DFT results

compound  symmetry  functional  coherence fraction κC/(κP + κC) at room temperature in vdW-corrected r2SCAN [%]  mean relative phonon linewidth at room temperature (dispersion-corrected r2SCAN) [%]
lithium manganese chloride (LiMn3Cl8)  C2/m  Boltzmann equation in r2SCAN+rVV10  17.6  7.0